Simulation summary

r²SCAN predicts that tetragonal Rh9 Sn1 Ti2 in P4/mmm has a ρλ figure of merit along the worst transport axis of 16.2 ×10⁻¹⁶ Ω m². r2SCAN+rVV10 with HSE06 band edges gives defect chalcopyrite ZnAl2Te4(100) with an orthorhombic Sr2In2O5(100) overlayer a ΔE_v (film relative to the substrate) of -0.68 eV and a ΔE_c (film relative to the substrate) of -0.58 eV. r2SCAN shifted to the HSE06 gap predicts that rhombohedral O3 Sb1 Y1 in R3m has a refractive index at 589 nm (E ⊥ c) of 2.00 and an index of refraction for c-polarized light (589 nm) of 1.93. r²SCAN predicts that orthorhombic F10 Sn3 Zr1 in Cmcm has a c-axis hole effective mass of 4.0 m₀ and a hole effective mass along the a axis of 20 m₀. HSE06 predicts that tetragonal Nb1 Ni1 Si1 in P4/nmm has a density of states N(E) averaged over approximately E_F ± 0.4 eV of 0.554 states/eV per atom. r2SCAN+rVV10 predicts that the (100) face of orthorhombic Cd2 F1 Sb5 Sr5 in Cmcm (Cd2 F1 Sb5 Sr5 termination above Cd2 F1 Sb5 Sr5) has an outward displacement of the outermost Cd atoms relative to the slab centre of -0.11 Å and an outward displacement of the outermost F atoms relative to the slab centre of -0.26 Å. r²SCAN gives orthorhombic Ag5 Ba2 Mg5 in Pmmm a formation energy from the elements of -0.19 eV/atom. r²SCAN gives the Mössbauer signal from 119Sn nuclei in orthorhombic Ca3 Pd3 Sn1 in Cmcm a δ_IS (Sn, rel. to CaSnO3 or SnO2) of 1.79 mm/s, a quadrupolar splitting for Sn of -0.48 mm/s, an electric field gradient V_zz at Sn of 5.74 ×10²¹ V/m² and an electric field gradient asymmetry η at the tin nucleus of 0.13. LDA gives a (010) film of MgHgS2 (about 9 Å thick (on the ordered crystal's own axes)) an E_vac − E_CBM of 4.37 eV. r²SCAN gives MgAg14Sn in P4/mmm a shear modulus of elasticity of 27.6 GPa, a Young modulus of 75.7 GPa, a Poisson's ratio of 0.37, a D_calc of 9.70 g/cm3, a bulk modulus of 96.3 GPa and an A^U of 1.6. r²SCAN gives monoclinic Nb2 Pd1 Te4 in C2/m a stiffness matrix element C44 of 36.1 GPa, a stiffness matrix element C55 of 23.1 GPa, a stiffness matrix element C66 of 18.1 GPa, a stiffness matrix element C15 of -7.4 GPa, a stiffness matrix element C25 of 18.8 GPa and a stiffness matrix element C35 of -1.3 GPa. r²SCAN predicts that triclinic Ag6 Bi1 F12 in P-1 has a stiffness matrix element C24 of -3.0 GPa, a stiffness matrix element C25 of -0.5 GPa, a stiffness matrix element C26 of 3.0 GPa, a stiffness matrix element C34 of -3.2 GPa, a stiffness matrix element C35 of 0.4 GPa and a stiffness matrix element C36 of 1.9 GPa.